Computed values

r2SCAN+rVV10 with HSE06 band edges gives Fm-3m PbS(100) on Cmce P(010) a valence band step from P to PbS of 0.0995 eV and a conduction band step from P to PbS of 0.150 eV.
r2SCAN+rVV10 gives cubic Pd(100) deposited on tetragonal Pb2ZrTiO6(110) [perovskite (100)] (remark: this method failed a lab check: work of separation) an ideal work of separation of 1.47 J/m^2.
LDA predicts that a neutral Sn vacancy (4-fold site) in Co3Sn7 [Im-3m] (40-atom cell) has a N(E) within ~0.4 eV of EF of 0.486 states/eV per atom.
r2SCAN gives CsRbK4Br6 [C2/m, monoclinic] a formation enthalpy of -2.08 eV atom⁻¹.
HSE06 predicts that Li7TaO6 [P1, triclinic] has a calculated direct gap Eg^dir of 6.36 eV and a calculated band gap including spin-orbit coupling of 6.14 eV.
r2SCAN gives MgNi5P3 [Cmcm] an average volume per atom of 12.7 Å3/atom.
r2SCAN predicts that the La–Sn exchange defect in La3Sn5 [Cmcm, orthorhombic] (charge: 0) has a close anti-site pair energy of 1.58 eV.
In experiments on unstrained CeO2 (Fm-3m), the thermal conductivity is 11.5 W/(m K) (ceramic, 310.9 K, bulk density 6.20 g/cm3) and the thermal conductivity is 0.117 W/(cm K) (ceramic, 320.3 K, sintered, density 6.20 g/cm3). In experiments on unstrained CeO2 (cubic, Fm-3m), the thermal conductivity is 12.1 W/(m K). PBEsol predicts that ceria (cerium dioxide) [Fm-3m, cubic] (under biaxial strain of -0.8% in the (001) plane) has a lowest zone-centre optic mode frequency (negative when imaginary) of 287.7 cm^-1, a lattice thermal conductivity at room temperature, averaged over x, y and z of 17.66 W m-1 K-1, a lattice thermal conductivity κ⊥ (normal to c) at room temperature of 17.70 W m-1 K-1, a lattice thermal conductivity in the c direction at room temperature of 17.58 W m-1 K-1 and an average lattice thermal conductivity of the isotopically pure crystal at room temperature of 17.70 W m-1 K-1.
r2SCAN+rVV10 with HSE06 band edges predicts that a gallium-on-silver antisite in silver gallium telluride (AgGaTe2) [I-42d, tetragonal] (remark: further charges may be stable) has a zero-phonon transition energy for electron capture by the q = +1 defect of 0.64 eV and a Franck–Condon shift for electron capture at charge +1 of 0.55 eV.
HSE06 + spin-orbit coupling gives holes in chalcopyrite NaPN2 [I-42d] a Seebeck coefficient α for a doping density of 1e+18/cm³ at 900 K of 881 μV/K, a Seebeck coefficient α for a doping density of 1e+19/cm³ at 900 K of 683 μV/K, a Seebeck coefficient α for a doping density of 1e+20/cm³ at 900 K of 484 μV/K and a Seebeck coefficient α for a doping density of 1e+21/cm³ at 900 K of 286 μV/K.
r2SCAN predicts that SrAgAl2Si [Imm2, orthorhombic] has an intraband plasma frequency of 4.33 eV, a Fermi-surface rms average of vF of 8.30 ×10⁵ m/s, a ρ0λ product of 22.8 ×10⁻¹⁶ Ω m², a minimum plasma energy ħω_p of 2.99 eV, a largest principal value of ωp of 5.17 eV and a ρ × λ (best axis) of 16.5 ×10⁻¹⁶ Ω m².
r2SCAN predicts that Ca4Ag3Sn [R-3m, rhombohedral] has an ε2 at 0.5 eV excluding the intraband (Drude) term of 24, an ε2 at 0.75 eV excluding the intraband (Drude) term of 22, an ε2 at 1 eV excluding the intraband (Drude) term of 37, an ε2 at 1.25 eV excluding the intraband (Drude) term of 36, an ε2 at 1.5 eV excluding the intraband (Drude) term of 17 and an ε2 at 2 eV excluding the intraband (Drude) term of 7.0.
r2SCAN+rVV10 gives tetragonal Mo2N(101) deposited on hexagonal BN(0001), coincidence cell 2 a shortest interatomic distance across the interface of 2.29 Å and an interface dipole potential step ΔV of 0.691 eV.
PBE0 gives a nitrogen-for-oxygen substitution paired with a scandium-for-hafnium substitution in monoclinic hafnia (remark: N_O–Sc_Hf(+4) has rearranged away from the named sites; N_O–Sc_Hf(+3) has rearranged away from the named sites) a (4+/3+) thermodynamic transition level above the valence band edge of 1.32 eV.
r2SCAN gives Ti6Ni2N [C2/m, monoclinic] a magnetic moment of 0.00 Bohr magnetons per atom.
r2SCAN predicts that Sr2Cu(HSeO3)2(SeO3)2 [P-1, triclinic] (at T = 300 K) has a median free path ℓ of the phonons that carry heat of 24 nm, a thermal-conductivity-weighted median phonon group velocity of 2.2 km s⁻¹ and a median lifetime of heat-carrying phonons of 9.1 ps.
PET-OMat-S (machine-learned potential) predicts that TaPt6Al [P4/mmm] has a Voigt–Reuss–Hill shear modulus of 91.57 GPa, a Young's modulus E in the Hill approximation of 243.1 GPa, a c11 of 330.5 GPa, a c12 of 187.2 GPa, a c13 of 190.6 GPa and a c33 of 317.8 GPa.
r2SCAN gives CaYCo4Ge4 [P4/mmm, tetragonal] a volume dependence of the magnetic moment, ∂ln m/∂ln V of 7.09 and a bulk modulus of 96.8 GPa.
r2SCAN + spin-orbit coupling gives electron carriers in Ga2SnTe [I-42d, tetragonal] (remark: The undoped crystal's own electrons and holes change the coefficient by 10 μV/K or more up to 10¹⁸ per cm³ at 600 K and up to 10¹⁹ at 900 K, and the second set's often at heavier doping and lower temperature too. Those values hang on the gap, and on giving electrons and holes the same relaxation time. r2SCAN usually makes a gap too narrow. HSE06 gives these bands a gap of 0.56 eV) a peak τ-scaled power factor σS²/τ at room temperature of 14 ×10¹⁰ W/(m K² s), a peak τ-scaled power factor σS²/τ at 600 K of 42 ×10¹⁰ W/(m K² s) and a peak τ-scaled power factor σS²/τ at 900 K of 74 ×10¹⁰ W/(m K² s).
r2SCAN with HSE06 band edges predicts that interstitial H in Sr4Nb2O9 [P63/m] (in the growth that favours it most) has a formation energy with the Fermi level at midgap of 0.48 eV.
r2SCAN gives VCr3Al2 [P4mm, tetragonal] a Curie temperature of 1890 K, a magnetic transition temperature (MFA) of 3060 K, a TCW of -2460 K and a width of the magnon spectrum of 744 meV.
PBEsol+DMFT predicts that Au5NiSb [P4/mmm, tetragonal] (in the unit cell of Au5NiAs) has a maximum long-time d-shell magnetic moment in the paramagnetic phase of 0.394 μB, an instantaneous d-shell moment (maximum over sites) of 0.993 μB and a mass enhancement factor of 1.750.
PET-OMat-S (machine-learned potential) predicts that Ba2MnZn2As2O2 [I4/mmm, tetragonal] has a lowest zone-centre optic mode frequency (negative when imaginary) of 49.79 cm^-1.
r2SCAN gives amorphous Al52B35P13 oxide (remark: a learned potential made the glass) a static dielectric constant of 5.233.